Simulation summary

crystal & space group & method & remark & result \\
\hline
tetragonal Ti3TcZn2 & P4/mmm & DFT (r2SCAN) & the magnetic order is undecided & total moment μ_tot 0.53 μB per formula unit \\
Th3Pd3As4 & I-43d & r2SCAN+rVV10 & - & net moment per formula unit 0.00 μB \\